DFT results

[PBEsol] CuAu-type CuGaTe2: average volume per atom = 26.8 Å³/atom
[r2SCAN] Y2ZrN3 (P-3m1): average volume per atom = 13.6 Å³/atom